DFT results

sinoite (Si2ON2), point defect V_Si / HSE06 hybrid DFT / (-4/-2) defect level above the top of the valence band: 4.37 eV / (-4/-2) defect level below the bottom of the conduction band: 2.21 eV